Calculated properties

r²SCAN+rVV10 run on Cs2HgBr2F2 (space group No. 139) finished: volume of the unit cell (14 atoms) = 399.1 Å³
r²SCAN run on Zr2WAu intermetallic (space group No. 225) finished: unit cell volume (Z = 4) = 305.7 Å³